Cs2TaSI5 (space group I4mm) | hybrid DFT (HSE06) | calculated band gap: 1.73 eV
trigonal Al9Cu4Pt2 (space group P-3m1) | hybrid DFT (HSE06) | calculated band gap: 0.00 eV
rhombohedral Be24Zn7GeTe32 (space group R3m) | r²SCANh | calculated band gap: 2.30 eV
PdAs2O6 (space group P-31m) | hybrid DFT (HSE06) | calculated band gap: 3.46 eV
orthorhombic TaBa3P3O (space group Pnma) | hybrid DFT (HSE06) | calculated band gap: 1.75 eV
Sr3Co2O5Cl2 (space group Imm2) | hybrid DFT (HSE06) | calculated band gap: 2.65 eV
orthorhombic LiB6C (space group Amm2) | DFT (r2SCAN) | calculated band gap: 1.51 eV
monoclinic Cu2PbSiSe2Te2 (space group C2) | DFT (r2SCAN) | calculated band gap: 0.96 eV
orthorhombic ZnAu2GeS4 (space group Pmn21) | hybrid DFT (HSE06) | calculated band gap: 1.93 eV
monoclinic Li2CoMnP2O8 (space group P21/m) | hybrid DFT (HSE06) | calculated band gap: 4.40 eV
rhombohedral IrBi2AgO6 (space group R3) | DFT (r2SCAN) | calculated band gap: 0.00 eV
B3PAsSb (space group Cm), (010) surface, 6.8 Å film | hybrid DFT (HSE06) | calculated band gap: 1.30 eV
hexagonal LaK3Ge2O7 (space group P63/mmc) | DFT (r2SCAN) | calculated band gap: 3.87 eV
tetragonal ZrP2S6 (space group P42/m) | DFT (r2SCAN) | calculated band gap: 1.90 eV
RuPt2 (space group I4/mmm) | hybrid DFT (HSE06) | calculated band gap: 0.00 eV
monoclinic ZnMgGe4O10 (space group C2) | ωB97X | calculated band gap: 9.29 eV
HgGeTeO6 (space group P312) | hybrid DFT (HSE06) | calculated band gap: 2.35 eV
monoclinic Ge2SnSSe2 (space group C2), C2-ordered, unlike-pair fraction 56% | DFT (LDA) | calculated band gap: 0.00 eV
monoclinic C5H3CoN8NaO2 (space group C2/c) | hybrid DFT (HSE06) | calculated band gap: 3.16 eV
Cs2AuCl (space group Cmcm) | SCAN+rVV10 | calculated band gap: 1.05 eV
monoclinic C5H4O4N2 (space group P21) | hybrid DFT (HSE06) | calculated band gap: 2.82 eV
rhombohedral BiY3O6 (space group R-3) | hybrid DFT (HSE06) | calculated band gap: 3.84 eV
monoclinic AlGaIn2Se4 (space group C2) | HISS | calculated band gap: 2.00 eV
tetragonal AlRh2Nb (space group P4/mmm) | TM | calculated band gap: 0.00 eV